Simulation summary

C₁₃H₁₂F₃N₅ (No. 2) | r2SCAN+rVV10 | mean atoms-in-molecules (AIM) basin volume for C 8.7 Å^3 | mean atoms-in-molecules (AIM) basin volume for H 6.5 Å^3 | mean atoms-in-molecules (AIM) basin volume for N 13.2 Å^3 | mean atoms-in-molecules (AIM) basin volume for F 15.2 Å^3
Y2Pt3In5 (Cmc21) | r2SCAN | mean atoms-in-molecules (AIM) basin volume for Y 16.1 Å^3 | mean atoms-in-molecules (AIM) basin volume for Pt 26.7 Å^3 | mean atoms-in-molecules (AIM) basin volume for In 20.5 Å^3
Ba2GaSbO6 (Fm-3m) | r2SCAN | mean atoms-in-molecules (AIM) basin volume for Ba 20.4 Å^3 | mean atoms-in-molecules (AIM) basin volume for Ga 7.2 Å^3 | mean atoms-in-molecules (AIM) basin volume for Sb 8.8 Å^3 | mean atoms-in-molecules (AIM) basin volume for O 12.3 Å^3
C₁₁H₁₂O₄ (No. 2) | r2SCAN+rVV10 | mean atoms-in-molecules (AIM) basin volume for C 8.1 Å^3 | mean atoms-in-molecules (AIM) basin volume for H 6.4 Å^3 | mean atoms-in-molecules (AIM) basin volume for O 14.9 Å^3